Crystal; Symmetry; Case; Theory; Remark; Energy of substitution [eV]
thortveitite-type Ca₂As₂O₇; C2/m; Ge_As center, 1 in 6; PBEsol; doubtful: two programs disagree under PBEsol; 1.14